DFT results

1. pyrite-type PdAs2: PBEsol unit cell volume 214.9 Å³, number of atoms in the cell 12
2. Sn2TaNbS4 (P-6m2): r²SCAN conventional cell volume 168.4 Å³, number of formula units Z 1, volume per atom 21.05 Å³
3. Hg2Zn3S4Se (Cm): r²SCAN volume of the conventional unit cell 450.4 Å³, number of atoms in the cell 20
4. trigonal As2Te (P-3m1): rev-vdW-DF2 unit cell volume (3 atoms) 71.73 Å³, volume per atom 23.91 Å³
5. tetragonal TiZrSrBaO6 (I-4): rigid-ion Morse (force field) (remark: doubtful) cell volume 268.7 Å³, number of formula units Z 2, volume per atom 13.44 Å³
6. orthorhombic sodium silver copper chloride Na2AgCuCl5 (Cmc21): r2SCAN+U volume of the unit cell 835.9 Å³, number of atoms in the cell 36
7. cubic Li6PoO2 (Fd-3m): r²SCAN unit cell volume 974.2 Å³, number of atoms in the cell 72, volume per atom 13.53 Å³
8. CdFeF4 (P2/c): r2SCAN+U volume of the conventional unit cell (Z = 2) 159.0 Å³, volume per atom 13.25 Å³
9. cubic V-W compound VW (Pm-3m): HISS conventional cell volume 28.33 Å³, number of atoms in the cell 2
10. orthorhombic cobalt iron oxide CoFe2O4 (Imma): rev-vdW-DF2 cell volume V (Z = 4) 284.5 Å³
11. hexagonal thallium niobium molybdenum sulfide Tl3NbMo2S6 (P-62m): vdW-DF3-opt2 cell volume V (Z = 1) 256.8 Å³
12. cubic nickel arsenide NiAs2 (Fm-3m): PBE unit-cell volume (Z = 4) 201.8 Å³
13. orthorhombic rubidium copper chloride RbCuCl3 (Pbcn): r2SCAN+U+rVV10 unit cell volume (20 atoms) 494.0 Å³
14. NaCuF4 (Cmc21): r²SCAN cell volume 295.2 Å³, number of atoms in the cell 24
15. triclinic barium cobalt zirconium fluoride Ba2CoZr3F20 (P1): r²SCAN conventional cell volume 386.9 Å³, number of formula units Z 1
16. triclinic lanthanum cobalt nickel oxide La4CoNi3O10 (P-1): PBEsol cell volume V (18 atoms) 218.8 Å³
17. triclinic Cs24Cr7O28Te (P1): HSE06 unit-cell volume (60 atoms) 1440 Å³, volume per atom 24.00 Å³
18. cubic In (Im-3m): r²SCAN unit cell volume 53.13 Å³, number of atoms in the cell 2
19. monoclinic strontium tungsten oxide Sr3WO6 (P21/c): r2SCAN+U conventional cell volume 295.4 Å³, number of formula units Z 2
20. trigonal indium aluminum nitride InAlN2 (P3m1): PBE volume of the conventional unit cell 53.01 Å³, number of formula units Z 1
21. Ni2MnCu (C2/c): PBEsol (remark: not the ground state) unit cell volume (Z = 4) 178.7 Å³
22. orthorhombic VZnMgBiO6 (Ama2): HSEsol unit cell volume 518.0 Å³, number of atoms in the cell 40
23. BaHfP2 (R-3m): PBEsol volume of the unit cell (hexagonal axes, Z = 3) 282.3 Å³
24. orthorhombic chromium titanium tantalum carbide CrTi2TaC4 (Cmmm): PBE volume of the unit cell (Z = 2) 161.3 Å³